DFT (r2SCAN) predicts that Pt2Cu5Ge [Pbam, no. 55] has an energy of formation of -0.19 eV/atom.
DFT (r2SCAN) gives La3IrAu [Pnma] an energy of formation of -0.77 eV/atom.
DFT (r2SCAN) predicts that TaRu3 [Pnma, no. 62] has an energy of formation of -0.16 eV/atom.
r2SCAN+rVV10 predicts that Mn5PtAs2 [I4/mcm, no. 140] has an energy of formation of -0.40 eV/atom.